According to r2SCAN meta-GGA, a dilute La impurity in hcp hafnium metal [P6_3/mmc, no. 194] has a heat of solution of La on Hf's site of 1.18 eV, a heat of solution of La on Hf's site at saturation of 1.18 eV and a change of volume by one atom of La on Hf's site of 9.5 Å³.